Computed values

DFT-r2SCAN predicts that KThCu2P2 (space group No. 164) has an absorptive part of the interband relative permittivity at 0.5 eV of 0.00, an absorptive part of the interband relative permittivity at 0.75 eV of 0.41, an absorptive part of the interband relative permittivity at 1 eV of 4.5, an absorptive part of the interband relative permittivity at 1.25 eV of 5.4, an absorptive part of the interband relative permittivity at 1.5 eV of 11 and an absorptive part of the interband relative permittivity at 2 eV of 8.1.
DFT-r2SCAN gives Y2CuAg (space group Amm2) an absorptive part of the interband relative permittivity at 0.5 eV of 71, an absorptive part of the interband relative permittivity at 0.75 eV of 51, an absorptive part of the interband relative permittivity at 1 eV of 35, an absorptive part of the interband relative permittivity at 1.25 eV of 31, an absorptive part of the interband relative permittivity at 1.5 eV of 21 and an absorptive part of the interband relative permittivity at 2 eV of 10.
r2SCAN+U predicts that cubic CaMn7O12 has an absorptive part of the interband relative permittivity at 0.5 eV of 7.8, an absorptive part of the interband relative permittivity at 0.75 eV of 9.3, an absorptive part of the interband relative permittivity at 1 eV of 7.9, an absorptive part of the interband relative permittivity at 1.25 eV of 4.5, an absorptive part of the interband relative permittivity at 1.5 eV of 2.7 and an absorptive part of the interband relative permittivity at 2 eV of 2.4.
DFT-r2SCAN predicts that LaZn11 (space group I41/amd) has an absorptive part of the interband relative permittivity at 3 eV of 18 and an absorptive part of the interband relative permittivity at 5 eV of 5.0.
r2SCAN+rVV10 predicts that TiSe2 (titanium(IV) selenide) (space group No. 166) has an absorptive part of the interband relative permittivity at 0.5 eV of 2.7, an absorptive part of the interband relative permittivity at 0.75 eV of 10, an absorptive part of the interband relative permittivity at 1 eV of 12, an absorptive part of the interband relative permittivity at 1.25 eV of 12, an absorptive part of the interband relative permittivity at 1.5 eV of 31 and an absorptive part of the interband relative permittivity at 2 eV of 6.8.
DFT-r2SCAN gives Rh2PtInB (space group No. 123) an absorptive part of the interband relative permittivity at 0.5 eV of 18, an absorptive part of the interband relative permittivity at 0.75 eV of 23, an absorptive part of the interband relative permittivity at 1 eV of 37, an absorptive part of the interband relative permittivity at 1.25 eV of 39, an absorptive part of the interband relative permittivity at 1.5 eV of 36 and an absorptive part of the interband relative permittivity at 2 eV of 30.
DFT-r2SCAN predicts that MnRhAl2 (space group P4/mmm) has an absorptive part of the interband relative permittivity at 3 eV of 13 and an absorptive part of the interband relative permittivity at 5 eV of 7.9.
DFT-r2SCAN predicts that NdPtSn (space group Pnma) has an absorptive part of the interband relative permittivity at 3 eV of 10 and an absorptive part of the interband relative permittivity at 5 eV of 9.4.
r2SCAN+rVV10 predicts that La4NTeSe2 (space group No. 63) has an absorptive part of the interband relative permittivity at 3 eV of 3.9 and an absorptive part of the interband relative permittivity at 5 eV of 7.1.
DFT-r2SCAN predicts that TmAlSi (space group No. 63) has an absorptive part of the interband relative permittivity at 3 eV of 21 and an absorptive part of the interband relative permittivity at 5 eV of 10.
DFT-r2SCAN gives YAsSe (space group No. 62) an absorptive part of the interband relative permittivity at 0.5 eV of 16, an absorptive part of the interband relative permittivity at 0.75 eV of 20, an absorptive part of the interband relative permittivity at 1 eV of 14, an absorptive part of the interband relative permittivity at 1.25 eV of 16, an absorptive part of the interband relative permittivity at 1.5 eV of 16 and an absorptive part of the interband relative permittivity at 2 eV of 17.
DFT-r2SCAN predicts that Sc2Ni3Zn4 (space group No. 69) has an absorptive part of the interband relative permittivity at 3 eV of 12 and an absorptive part of the interband relative permittivity at 5 eV of 6.2.
DFT-r2SCAN gives Au5Zn6Ga (space group No. 65) an absorptive part of the interband relative permittivity at 3 eV of 9.1 and an absorptive part of the interband relative permittivity at 5 eV of 3.4.
DFT-r2SCAN gives PuMo2Si2C (space group No. 123) an absorptive part of the interband relative permittivity at 0.5 eV of 30, an absorptive part of the interband relative permittivity at 0.75 eV of 50, an absorptive part of the interband relative permittivity at 1 eV of 41, an absorptive part of the interband relative permittivity at 1.25 eV of 31, an absorptive part of the interband relative permittivity at 1.5 eV of 25 and an absorptive part of the interband relative permittivity at 2 eV of 22.
r2SCAN+U gives YCu3Ni4O12 (space group Im-3) an absorptive part of the interband relative permittivity at 3 eV of 6.9 and an absorptive part of the interband relative permittivity at 5 eV of 3.5.
r2SCAN+rVV10 predicts that Ba3Au4Sb2 (space group No. 12) has an absorptive part of the interband relative permittivity at 0.5 eV of 14, an absorptive part of the interband relative permittivity at 0.75 eV of 9.4, an absorptive part of the interband relative permittivity at 1 eV of 8.4, an absorptive part of the interband relative permittivity at 1.25 eV of 7.5, an absorptive part of the interband relative permittivity at 1.5 eV of 10 and an absorptive part of the interband relative permittivity at 2 eV of 14.
DFT-r2SCAN gives Ca3MgSn12 (space group No. 123) an absorptive part of the interband relative permittivity at 3 eV of 7.4 and an absorptive part of the interband relative permittivity at 5 eV of 4.3.
DFT-r2SCAN predicts that HfTa4Mo (space group No. 12) has an absorptive part of the interband relative permittivity at 3 eV of 17 and an absorptive part of the interband relative permittivity at 5 eV of 16.
DFT-r2SCAN gives NaRhBi (space group No. 129) an absorptive part of the interband relative permittivity at 3 eV of 8.7 and an absorptive part of the interband relative permittivity at 5 eV of 6.4.
DFT-r2SCAN gives ScTa5C4 (space group No. 12) an absorptive part of the interband relative permittivity at 0.5 eV of 36, an absorptive part of the interband relative permittivity at 0.75 eV of 31, an absorptive part of the interband relative permittivity at 1 eV of 28, an absorptive part of the interband relative permittivity at 1.25 eV of 26, an absorptive part of the interband relative permittivity at 1.5 eV of 24 and an absorptive part of the interband relative permittivity at 2 eV of 20.
r2SCAN+rVV10 predicts that Sc5SiTe5 (space group No. 12) has an absorptive part of the interband relative permittivity at 3 eV of 10 and an absorptive part of the interband relative permittivity at 5 eV of 7.3.
DFT-r2SCAN gives Sr3Mg2In9 (space group No. 71) an absorptive part of the interband relative permittivity at 3 eV of 13 and an absorptive part of the interband relative permittivity at 5 eV of 3.3.
DFT-r2SCAN predicts that Zr7In (space group Fm-3m) has an absorptive part of the interband relative permittivity at 3 eV of 15 and an absorptive part of the interband relative permittivity at 5 eV of 6.7.
DFT-r2SCAN gives MgCu5Zn7 (space group No. 44) an absorptive part of the interband relative permittivity at 3 eV of 8.4 and an absorptive part of the interband relative permittivity at 5 eV of 4.3.